Computed values

Calculations on Ga(NO2)(NO3)4 (space group C2) with DD-RSH-CAM with spin-orbit coupling yield a calculated difference between the lowest direct and fundamental band gaps (E_dir − Eg) in DD-RSH-CAM of 0.00 eV.

Calculations on HgNiPaSe3 (space group P-1, No. 2) with r2SCAN yield an avg. spin mag. moment per Ni (own + induced) of 0.74 Bohr magnetons.